Computed values

Q: What does HSE06 give for a Li dopant on a Zn site in hexagonal ZnS (remark: further charges may be stable)?
A: The (0/+) defect level above the top of the valence band is 0.12 eV, the (0/+) defect level below the bottom of the conduction band is 3.32 eV, the (−/0) defect level above the top of the valence band is 0.16 eV and the (−/0) defect level below the bottom of the conduction band is 3.28 eV.
When ZnS (phase not stated) is measured, the defect level above the valence band is 150 meV (for Li, acceptor).

Q: What does HSE06 give for Cr on Ga's site in Y4Ga2O9 in P21/c?
A: The (−/0) defect level above the top of the valence band is 4.34 eV, the (−/0) defect level below the bottom of the conduction band is 1.00 eV, the (2−/−) defect level above the top of the valence band is 4.48 eV, the (2−/−) defect level below the bottom of the conduction band is 0.86 eV, the (3−/2−) defect level above the top of the valence band is 5.08 eV and the (3−/2−) defect level below the bottom of the conduction band is 0.25 eV.

Task: estimate the r²SCAN result for a N dopant on an O site in amorphous O71.43Nb28.57 (averaged over sites) (remark: the same calculation in HSE06 failed its lab check; a learned potential made the glass).
Answer: (0/+) defect level above the top of the valence band 2.05 eV, (−/0) defect level above the top of the valence band 1.01 eV and (−/+) defect level above the top of the valence band 1.53 eV

Task: estimate the r²SCAN result for C on N's site next to Si on N's site in β-Si3N4 in P63/m (remark: the host may rearrange around C_N–Si_N(+4); C_N–Si_N(+4) may not be converged; the host may rearrange around C_N–Si_N(+2)).
Answer: (2+/4+) defect level above the top of the valence band -0.56 eV

Q: What does HSE06 give for Fe on Ti's site in tetragonal BaTiO3 in P4mm (remark: By its imaginary polar vibration the perfect crystal would distort at 0 K, and these numbers are for the undistorted form)?
A: The (+/2+) defect level above the top of the valence band is 0.41 eV, the (+/2+) defect level below the bottom of the conduction band is 2.94 eV, the (−/+) defect level above the top of the valence band is 0.47 eV, the (−/+) defect level below the bottom of the conduction band is 2.88 eV, the (2−/−) defect level above the top of the valence band is 2.45 eV and the (2−/−) defect level below the bottom of the conduction band is 0.90 eV.

Task: estimate the DD-RSH-CAM result for a Ga dopant on a Ge site in orthorhombic GeS.
Answer: (0/+) defect level above the top of the valence band 0.49 eV, (0/+) defect level below the bottom of the conduction band 1.15 eV, (−/0) defect level above the top of the valence band 0.74 eV and (−/0) defect level below the bottom of the conduction band 0.91 eV

Task: estimate the r²SCAN with HSE06 band edges result for a N dopant on an O site in triclinic Ti2O(PO4)2 in No. 2 (2i site at (0.1, 0.24, 0.21)).
Answer: (0/+) defect level above the top of the valence band 1.31 eV, (0/+) defect level below the bottom of the conduction band 3.49 eV, (−/0) defect level above the top of the valence band 2.13 eV and (−/0) defect level below the bottom of the conduction band 2.67 eV

Task: estimate the r²SCAN with HSE06 band edges result for Cl on O's site in Ba2Si3O8 in P21 (site 2a at 0.5 0.36 0.71).
Answer: (−/+) defect level above the top of the valence band 3.57 eV and (−/+) defect level below the bottom of the conduction band 2.71 eV